{"formula": "HoIr2", "sg": "Fd-3m", "xc": "PBE+D3", "cell volume [Å³]": 420.2, "number of formula units Z": 8}